{"formula": "Lu5Zr3Ni16As12", "sg": "P-62m", "xc": "r2SCAN", "electrons per atom (filled shells, Lu 5d)": 2.4, "electrons per atom (filled shells, Lu 4f)": 14, "band centre from the Fermi level (filled shells, Lu 4f) [eV]": -5.37, "electrons per atom (filled shells, Zr 4d)": 3.3, "band centre from the Fermi level (filled shells, Zr 4d) [eV]": -3.16, "electrons per atom (filled shells, Ni 3d)": 8.9}
{"formula": "Fe3Rh4Si", "sg": "I4/mmm", "xc": "r2SCAN", "mean Bader basin volume (Fe) [Å³]": 10.2, "mean Bader basin volume (Rh) [Å³]": 16.0, "mean Bader basin volume (Si) [Å³]": 10.4}
{"formula": "ZrS2Br2", "sg": "C2/m", "case": "-1% biaxial strain in the (001) plane", "xc": "r2SCAN+D3(BJ)", "lowest optical phonon at the zone centre (negative if imaginary) [cm⁻¹]": 65.54}
{"formula": "AgCuPdF6", "sg": "P4_2nm, tetragonal", "xc": "r2SCAN+U", "resistivity times mean free path along worst axis [×10⁻¹⁶ Ω m²]": 353, "spin polarisation of current [%]": 100}
{"formula": "a-(SiO2)0.919(Al2O3)0.081", "xc": "r2SCAN+rVV10", "remark": "a learned potential made the glass", "density [g/cm³]": 2.34}
{"formula": "PdSiS", "sg": "Pca2_1, orthorhombic", "xc": "r2SCAN", "field gradient Vzz (Si) [×10²¹ V/m²]": 1.62, "field gradient's asymmetry (Si)": 0.42, "field gradient Vzz (S) [×10²¹ V/m²]": 3.32, "field gradient's asymmetry (S)": 0.08, "quadrupole coupling size (S) [MHz]": 5.57, "highest NQR line (S) [MHz]": 2.79}
{"formula": "LiHgPO4", "sg": "P-42_1m, tetragonal", "case": "valence-band holes", "xc": "HSE06 + SOC", "highest power factor over relaxation time (300 K) [×10¹⁰ W/(m K² s)]": 28, "highest power factor over relaxation time (600 K) [×10¹⁰ W/(m K² s)]": 56, "highest power factor over relaxation time (900 K) [×10¹⁰ W/(m K² s)]": 74}
{"formula": "HgP2", "sg": "P63/mmc", "case": "(11-20) surface, 8.2 Å film", "xc": "MACE-MPA-0 (machine-learned potential)", "surface energy [J/m²]": 0.29}
{"formula": "Co3Ir", "sg": "Imm2", "xc": "r2SCAN", "nearest neighbours (Co–Co) [Å]": 2.49, "nearest neighbours (Co–Ir) [Å]": 2.53}
{"formula": "Pt5S3Se5Te2", "sg": "P3m1", "case": "at 2 GPa", "xc": "r2SCAN+D3(BJ)", "lattice constant a [Å]": 3.727, "lattice constant c [Å]": 25.00, "density [g/cm³]": 9.510, "mean distance to the nearest neighbour [Å]": 2.498, "shortest distance from S to its first shell of neighbours [Å]": 2.438, "longest distance from S to its first shell of neighbours [Å]": 2.440}
{"formula": "Ba2SrMoO6", "sg": "C2/m, monoclinic", "xc": "r2SCAN", "gap slope with pressure [meV/GPa]": 10.8, "theoretical gap slope with log volume [eV]": -1.20, "theoretical least direct gap slope with log volume [eV]": -1.84, "hydrostatic bulk modulus [GPa]": 111}
{"formula": "Ho2Mg3Ni2", "sg": "Cmmm, orthorhombic", "xc": "r2SCAN, with independent particles", "film's extinction coefficient k at 193 nm": 1.49, "film's refractive index n at 193 nm": 0.70, "thickness for an optical density of 3 at 193 nm [nm]": 78}
{"formula": "K4PaPu3O12", "sg": "I4/mmm, tetragonal", "xc": "HSE06", "theoretical band gap [eV]": 2.40}
{"formula": "C2/c Nb2O5(100) on Pnma Sr2Sn(100)", "xc": "r2SCAN+rVV10", "work of separation [J/m²]": 1.20, "shortest distance across [Å]": 2.41, "interface dipole [eV]": 2.48}
{"formula": "Pd(001) on TiSi2(111) (C54 structure)", "xc": "r2SCAN+rVV10", "remark": "this method failed its lab check", "work of separation [J/m²]": 4.37, "work of adhesion (at most twice the metal's surface energy) [J/m²]": 4.20, "contact angle [degrees]": 0}
{"formula": "Zn4Se3S", "sg": "P-43m", "case": "interstitial Br", "xc": "the study of a defect in DD-RSH-CAM (with r2SCAN's lattice and size correction)", "defect's donor level by DD-RSH-CAM, below the conduction-band bottom [eV]": 1.07, "defect's acceptor level by DD-RSH-CAM, above the valence-band top [eV]": 2.14, "defect's deepest level by DD-RSH-CAM, from the nearer band edge [eV]": 1.07}
{"formula": "layered hexagonal MgMoN2", "case": "carbon-on-nitrogen substitution, at the allowed chemical potentials that minimize its formation energy", "xc": "r2SCAN with HSE06 band edges", "formation energy with Fermi level in mid gap [eV]": 0.21}
{"formula": "Dy4CrGa12", "sg": "Im-3m, cubic", "xc": "r2SCAN", "bulk modulus [GPa]": 81}
{"formula": "Fd-3m SrPd2(111) on P-31m Ta2N(0001)", "xc": "r2SCAN+rVV10", "work of separation [J/m²]": 2.99, "shortest distance across [Å]": 2.72, "contact potential [eV]": -1.85}
{"formula": "In2AlN3", "sg": "Cmc2_1, orthorhombic", "case": "n-type carriers", "xc": "r2SCAN + SOC", "Seebeck coefficient at 600 K (doping 1e+18 per cm³) [μV/K]": -350, "Seebeck coefficient at 600 K (doping 1e+19 per cm³) [μV/K]": -168, "Seebeck coefficient at 600 K (doping 1e+20 per cm³) [μV/K]": -53}
{"formula": "BeAl2SiN4", "sg": "I-42m, tetragonal", "case": "hydrogen interstitial", "xc": "r2SCAN with HSE06 band edges", "transition level above valence band (+1/-1) [eV]": 3.70, "transition level below conduction band (+1/-1) [eV]": 0.98}
{"formula": "CsBiFeCl6", "sg": "C2, monoclinic", "xc": "r2SCAN+U+rVV10", "field gradient Vzz (Cs) [×10²¹ V/m²]": -5.78, "field gradient's asymmetry (Cs)": 0.05, "quadrupole coupling size (Cs) [MHz]": 0.479, "highest NQR line (Cs) [MHz]": 0.103, "field gradient Vzz (Bi) [×10²¹ V/m²]": 3.12, "field gradient's asymmetry (Bi)": 0.22}
{"formula": "HgBeO2", "sg": "P4_12_12, tetragonal", "xc": "r2SCAN+rVV10", "net moment [μB per atom]": 0.00}
{"formula": "a-Ti₀.₅₈Nb₀.₂₃Bi₀.₁₄Si₀.₀₅O₂.₀₄₅", "xc": "r2SCAN+rVV10", "remark": "a learned potential made the glass", "Cahill-Pohl minimum thermal conductivity at 300 K [W/(m K)]": 0.96, "Cahill-Pohl minimum thermal conductivity at high temperature [W/(m K)]": 1.1, "longitudinal speed of sound [km/s]": 5.00, "transverse speed of sound [km/s]": 2.72}
{"formula": "KCaMnCl6", "sg": "C2/c, monoclinic", "xc": "r2SCAN+U+rVV10", "Curie Weiss temperature [K]": 2.4}
{"formula": "Y2Ni2Zn", "sg": "C2/c, monoclinic", "xc": "r2SCAN", "electrons per atom (filled shells, Y 4d)": 2.3, "band centre from the Fermi level (filled shells, Y 4d) [eV]": -2.13, "electrons per atom (filled shells, Ni 3d)": 8.9, "band centre from the Fermi level (filled shells, Ni 3d) [eV]": -1.96, "electrons per atom (filled shells, Zn 3d)": 9.9, "band centre from the Fermi level (filled shells, Zn 3d) [eV]": -7.18}
{"formula": "(02-1)-oriented Ti2Ta4Nb5 surface", "sg": "P-1, triclinic", "xc": "r2SCAN", "work function [eV]": 4.42}
{"formula": "MgSn2O5", "sg": "Cmcm, orthorhombic", "xc": "HSE06", "volume [Å³ per atom]": 12.9}
{"formula": "YLu3W4N12", "sg": "C2", "xc": "SevenNet-l3i5 (machine-learned potential)", "bulk modulus [GPa]": 106}
{"formula": "CaRh2Al2", "sg": "P4/nmm, tetragonal", "xc": "r2SCAN", "interband ε2 (0.5 eV)": 85, "interband ε2 (0.75 eV)": 63, "interband ε2 (1 eV)": 36, "interband ε2 (1.25 eV)": 32, "interband ε2 (1.5 eV)": 24, "interband ε2 (2 eV)": 18}
{"formula": "La2CoIr3Si4", "sg": "P-4m2, tetragonal", "xc": "r2SCAN", "sizes of spin moments (with spin-orbit coupling, Co) [μB]": 1.04}
{"formula": "Sm2OSeF2", "sg": "P6_3/m, hexagonal", "xc": "r2SCAN", "remark": "without LO-TO splitting", "top optical phonon [cm⁻¹]": 532}